DFT results

Ca2WSeO8 (P2/c, No. 13), +0.75% uniaxial strain along [100] by HSE => volume 12.9 Å³ per atom
(211)-oriented A15 Zr3Au surface by r²SCAN => surface energy 1.83 J/m²
Zr10Sn3Bi3 (P-62m, No. 189) by r²SCAN => reflectance (450 nm) 44 %, reflectance (550 nm) 50 %, reflectance (633 nm) 50 %, reflectance (650 nm) 51 %
cubic Pt(111)/monoclinic La2SiO5(010), fit 2 by r2SCAN+rVV10 with HSE06 band edges (remark: this method failed a lab check: a barrier's change between two metals on one substrate) => electron barrier 4.06 eV, hole barrier 2.18 eV
RbNdF4 (Pnma, No. 62) by r2SCAN shifted to the HSE06 gap => refractive index at 589 nm (along a) 1.53, refractive index at 589 nm (along b) 1.54, refractive index at 589 nm (along c) 1.54
Zr3Mn2Al (P4/mmm, No. 123) by r²SCAN => mean Bader charge (Zr) 0.75 e, mean Bader charge (Mn) -0.69 e, mean Bader charge (Al) -0.87 e
YCrO4 (I41/a), (001) surface, ending in 2 O over YCr, from the bulk band edges by HSE => surface electron affinity 5.02 eV
C4Cl3CoO4Pb (R3, No. 146), on the lattice of C4Cl3CoO4Ge by HISS => theoretical smallest direct gap 4.188 eV, hole mass (harmonic mean over directions) 3.461 m_e
Cu8Ti15SiO40 (P1) by r²SCAN => largest atomic moment 0.66 μB, magnetisation 0.00 T, lead of parallel spins over the best other order -20 meV per magnetic atom
Na3In3CrBr8 (C2/m) by r2SCAN+U+rVV10 => energy above hull 58 meV/atom, density 3.93 g/cm³
Cu5Ag4 (I4/mmm, No. 139) by r²SCAN => reflectance (450 nm) 68 %, reflectance (550 nm) 76 %, reflectance (633 nm) 84 %, reflectance (650 nm) 86 %
Sr4RhAg3 (Pmm2) by r²SCAN => unscreened plasma energy of free electrons 3.29 eV, least unscreened plasma energy over polarisations 2.51 eV, lowest plasmon 4.75 eV, width of clear window above plasmon 0.00 eV, plasmonic quality −ε1/ε2 at 633 nm 0.28, sunlight absorbed by an opaque piece 42 %
a-(SnO2)0.788(In2O3)0.152(Ga2O3)0.061 by r2SCAN+rVV10 (remark: a learned potential made the glass) => mean Born charge (Ga) 3.05 e, mean Born charge (In) 3.39 e, mean Born charge (O) -2.09 e, mean Born charge (Sn) 4.09 e
Na2In2RhO6 (C2/m, No. 12) by HSE => sizes of the largest moments within atomic spheres (Rh) 0.64 μB
CdTcO4Br (C2/m, No. 12) by r²SCAN => energy above hull 8 meV/atom, cohesive energy 4.25 eV/atom, density 3.97 g/cm³
Pt3Zn2Ga (Pmmm, No. 47), spin-orbit: if heavy by Ziman's formula (on r2SCAN's electron-phonon coupling, with PBEsol's spin-orbit correction) => rise of the phonon-limited resistivity with temperature at 300 K in r2SCAN, with any correction for spin-orbit coupling 0.345 % per K
VFeCo2 (P4/mmm) by r²SCAN => elastic constant (C11) 264 GPa, elastic constant (C12) 148 GPa, elastic constant (C13) 168 GPa, elastic constant (C33) 232 GPa, elastic constant (C44) 154 GPa, elastic constant (C66) 154 GPa
Sc2Rh5SnSi2 (P4/mbm, No. 127), 119Sn Mössbauer spectroscopy by r²SCAN => isomer shift against CaSnO3 or SnO2 (Sn) 1.45 mm/s, quadrupole splitting (Sn) -0.18 mm/s, field gradient Vzz (Sn) 2.14 ×10²¹ V/m², field gradient's asymmetry (Sn) 0.00
CrNiPt (Imm2, No. 44) by r²SCAN => field gradient Vzz (Cr) -0.62 ×10²¹ V/m², quadrupole coupling size (Cr) 2.26 MHz, highest NQR line (Cr) 1.15 MHz, field gradient Vzz (Ni) 1.25 ×10²¹ V/m², field gradient's asymmetry (Ni) 0.86
Sr2Au4In3 (Cmce) by r²SCAN => interband ε2 (0.5 eV) 131, interband ε2 (0.75 eV) 86, interband ε2 (1 eV) 49, interband ε2 (1.25 eV) 39, interband ε2 (1.5 eV) 29, interband ε2 (2 eV) 15
Sc6ZrS8 (Fm-3m, No. 225) by r²SCAN => colour CIELAB (L*) 66, colour CIELAB (a*) 18, colour CIELAB (b*) 59, colour CIELAB (C*) 61
famatinite-type Cu3AsSe4, +4.5% shear strain between [110] and [001] by r²SCAN (remark: without LO-TO splitting) => highest zone-center phonon 232 cm⁻¹
Cr5Al2CN2 (R-3m), spins alternating (11-20) planes by DFT-LDA => magnetic moment 0.00 μB per atom
Cs4Ta3NbO12 (Im-3m, No. 229) by HSE => formation energy -2.42 eV per atom
Rb2YPuO6 (Fm-3m, No. 225) by HSE => theoretical least direct gap 3.11 eV
K2Li2PaTe4 (C2/m) by r2SCAN+rVV10 => mean Bader basin volume (K) 23.2 Å³, mean Bader basin volume (Li) 3.9 Å³, mean Bader basin volume (Pa) 23.5 Å³, mean Bader basin volume (Te) 52.8 Å³
Hf3MoAl8 (R3m) by r²SCAN => absorption of a small sphere in water (400 to 700 nm) 11 μm²/μm³, absorption of a small sphere in water (700 to 1350 nm) 4.8 μm²/μm³
NaLiS (P4/nmm, No. 129) by r²SCAN => mean lattice thermal conductivity at 300 K 4.442 W/(m K), lattice thermal conductivity across the c axis at 300 K 4.621 W/(m K), lattice thermal conductivity along the c axis at 300 K 4.084 W/(m K), mean lattice thermal conductivity at 300 K with a single isotope of each element 4.529 W/(m K)
ScNi4Si (Cmmm) by r²SCAN => density 6.82 g/cm³, energy above competing phases 5 meV/atom, cohesive energy 5.11 eV/atom, states at Fermi level 0.62 per eV per atom
3R-moly disulfide, +1.5% shear strain between [1-100] and [0001] by PET-OMAD-S+D3(BJ) (machine-learned potential) => energy relative to the unstrained cell 0.336 meV/atom, shear stress 0.469 GPa
Lu3GaSe2 (Immm, No. 71) by r²SCAN => states at the Fermi level per eV per atom of its element (Lu 5d) 0.24, states at the Fermi level per eV per atom of its element (Lu 4f) 0.001, states at the Fermi level per eV per atom of its element (Ga 4s) 0.003, states at the Fermi level per eV per atom of its element (Ga 4p) 0.22, states at the Fermi level per eV per atom of its element (Se 4p) 0.030
V4Cr3Ir (P4/mmm) by r²SCAN => plasma frequency 3.86 eV, rms Fermi velocity 4.79 ×10⁵ m/s, resistivity times mean free path 17.5 ×10⁻¹⁶ Ω m², lowest plasma frequency 3.83 eV, highest plasma frequency 3.91 eV, resistivity times mean free path along best axis 16.6 ×10⁻¹⁶ Ω m²